Simulation summary

- rhombohedral ScDy₃Li₄S₈ [R3̄m]: HSE06 hybrid DFT (remark: 4f levels left out) calculated band gap 2.69 eV
- YbRu2Si2 [I4/mmm]: r2SCAN meta-GGA number of 3p electrons per silicon atom in filled states 2.7, occupied Si 3p band centre relative to EF -3.52 eV
- amorphous Ta80Hf14Al6 oxide: r2SCAN+rVV10 (remark: a learned potential made the glass) average Born effective charge of Al 3.27 e, average Born effective charge of Hf 5.32 e, average Born effective charge of O -2.37 e, average Born effective charge of Ta 5.88 e
- tetragonal In₂CuAsSe₂ [I4̄m2]: r2SCAN+rVV10 partial DOS of Cu 3d states at EF per eV and Cu atom 0.010, partial DOS of In 5s states at EF per eV and In atom 0.00, partial DOS of In 5p states at EF per eV and In atom 0.00, partial DOS of As 4s states at EF per eV and As atom 0.00, partial DOS of As 4p states at EF per eV and As atom 0.003, partial DOS of Se 4p states at EF per eV and Se atom 0.005
- monoclinic HfUSe₄ [C2/m]: r2SCAN+rVV10 V/N 27.9 Å3/atom
- rhombohedral MoS₂ (0001)/cubic GaN (111)A heterojunction: r2SCAN+rVV10 with HSE06 band edges VBO (film relative to the substrate) 2.02 eV, CBO (film relative to the substrate) 0.42 eV
- tetragonal ZnFeTa₄ [P4/mcc]: r2SCAN + spin-orbit coupling orbital moment per Fe atom (M ∥ c) 0.080 μB, orbital magnetic moment of iron with spins along the a axis 0.029 μB
- Cs2CaCdP2 [P-4m2]: r2SCAN+rVV10 number of 5p electrons per cesium atom in filled states 5.9, barycentre of the filled part of the Cs 5p band referenced to the valence band edge Ev -9.20 eV, number of 4d electrons per cadmium atom in filled states 10, barycentre of the filled part of the Cd 4d band referenced to the valence band edge Ev -7.98 eV, number of 3p electrons per phosphorus atom in filled states 4.8, barycentre of the filled part of the P 3p band referenced to the valence band edge Ev -0.83 eV
- hexagonal Ga₅Ba₅Si [P6̄m2]: r2SCAN meta-GGA colour parameter L* 76, CIELAB a* (+ red, − green) 1, CIELAB b* 2, C* (CIELAB color) 3
- Co2MnGe [Fm-3m]: r2SCAN meta-GGA modulus of elasticity in shear 108 GPa, Young's modulus 277 GPa
- hexagonal Sn₃La₅Br [P6₃/mcm]: r2SCAN meta-GGA real permittivity ε′ at 633 nm 6.9, absorptive part ε2 of the complex permittivity for 633 nm light 14
- orthorhombic GaZn₂Ca₂ [Immm]: r2SCAN meta-GGA unscreened free-electron (Drude) plasma energy 4.51 eV, lowest bare plasma energy over all polarisations 3.77 eV, position of the lowest plasmon resonance 11.20 eV, quasi-static Q_LSPR (−ε1/ε2) at 633 nm 0.64, solar-weighted absorptance of an optically thick sample 37 %, VLT (10 nm film) 27 %